Simulation summary

formula, symmetry, theory, result
orthorhombic Cu1 Ru6 Ta5, Immm, r2SCAN meta-GGA, unit cell volume (24 atoms) 364.6 Å³
monoclinic Ca1 Cu2 O8 V2, P2_1/c, r2SCAN meta-GGA, unit cell volume 674.4 Å³; number of formula units Z 4
monoclinic SrAl(HAsO4)(AsO4)·2H2O, P2_1, r2SCAN+rVV10, unit cell volume (Z = 2) 464.4 Å³; volume per atom 12.22 Å³
tetragonal I1 P2 S4 Sc1, P4/mmm, r2SCAN meta-GGA, unit cell volume 196.2 Å³; number of formula units Z 1
triclinic As1 F3 Fe2, P-1, r2SCAN+U, unit cell volume (12 atoms) 214.0 Å³
monoclinic Ir1 O4 Rh1, P2_1/c, r2SCAN meta-GGA, unit cell volume (Z = 2) 126.0 Å³
NiCu3Ga2, P-3m1, PET-OMat-S (machine-learned potential), unit cell volume (Z = 1) 78.08 Å³
hexagonal Ag3 Cd1, P6_3/mmc, DFT (PBEsol), unit cell volume (8 atoms) 138.5 Å³; volume per atom 17.32 Å³
orthorhombic Cs1 Ge1 Se4 Sm1, P2_12_12_1, r2SCANh, unit cell volume (28 atoms) 898.8 Å³
Sb, P63/mmc, r2SCAN meta-GGA, unit cell volume 59.44 Å³; number of atoms in the cell 2
monoclinic Br6 Li1 Pa1, C2/m, r2SCAN+rVV10, unit cell volume (16 atoms) 500.0 Å³
tetragonal As1 Ga2 N1, P-4m2, PET-OMat-S (machine-learned potential), unit cell volume (8 atoms) 136.0 Å³; volume per atom 17.00 Å³
hexagonal C37 W35, P-6m2, r2SCAN meta-GGA, unit cell volume (Z = 1) 748.1 Å³
triclinic O12 Sn4 Ti1 Zr3, P1, r2SCAN meta-GGA, unit cell volume 284.4 Å³; number of atoms in the cell 20
rhombohedral As1 O3 Tl1, R-3, r2SCAN+rVV10, "unit cell volume (hexagonal axes, Z = 6) 466.8 Å³; volume per atom 15.56 Å³"
trigonal As2 Se1, P-3m1, r2SCAN+rVV10, unit cell volume (9 atoms) 205.7 Å³
triclinic Ge3 N16 Si9, P1, DFT (PBE), unit cell volume 313.2 Å³; number of formula units Z 1; volume per atom 11.19 Å³
AlB, R-3m, PET-OMAD-S (machine-learned potential), "unit cell volume (hexagonal axes, 12 atoms) 127.7 Å³"
monoclinic Ge1 Hf2 N4, Pm, DFT (PBEsol), unit cell volume 206.4 Å³; number of formula units Z 2
O2BrF, Cc, rev-vdW-DF2, unit cell volume (Z = 4) 258.5 Å³; volume per atom 16.16 Å³
orthorhombic Pd1 Ru1 Y1, Imma, r2SCAN meta-GGA, unit cell volume (Z = 4) 218.0 Å³
rhombohedral La2 O6 Pb1 Sn1, R-3, DFT (PBE), unit cell volume (hexagonal axes) 497.1 Å³; number of atoms in the cell 30
rhombohedral sodium azide (NaN3), R-3m, DFT-LDA, unit cell volume (hexagonal axes) 160.0 Å³; number of formula units Z 3
orthorhombic Hf3 N4 Nb1, Pmm2, r2SCAN meta-GGA, unit cell volume (8 atoms) 93.11 Å³
rhombohedral C1 N1 Ru1 Ti1, R3m, r2SCAN meta-GGA, "unit cell volume (hexagonal axes, Z = 3) 121.7 Å³"
Zr2PtCo3Si4, P-4m2, HISS+SOC, unit cell volume (Z = 1) 135.3 Å³
monoclinic Co3 Pd1 Si8, C2/m, DFT (PBEsol), unit cell volume (Z = 2) 316.1 Å³
monoclinic Ge2 K4 Si1 Te6, P2_1, r2SCAN meta-GGA, unit cell volume (26 atoms) 923.0 Å³
Sr3IrGa, Pmmn, r2SCAN meta-GGA, unit cell volume (Z = 2) 316.5 Å³
trigonal Hf1 N1 Sc1, P3m1, r2SCAN meta-GGA, unit cell volume (3 atoms) 47.19 Å³
keatite (silicon dioxide), -, CHGNet 0.3.0 (machine-learned potential), unit cell volume 529.4 Å³; number of formula units Z 12
rhombohedral In3 O6 Y1, R3, r2SCAN+D3(BJ), "unit cell volume (hexagonal axes, 30 atoms) 392.8 Å³"